- HfTiCoIn (P4mm): SevenNet-l3i5 (machine-learned potential) V/N 18 Å³/atom